Formula & Space group & System & Theory & Smallest principal value of ħω_p [eV] & Second-highest principal plasma energy divided by the highest & Photon-energy span of the optically clear window above the lowest-lying plasmon mode [eV] & 555 nm reflectivity [%] & Plasmonic figure of merit −ε′/ε″ at 555 nm & Perceptual lightness L* \\
\hline
B48K7Pu & Pm-3m & wavelength: 555, thickness: 200 & r²SCAN & 2.45 & 1 & 0.00 & 8 & 0.00 & 37 \\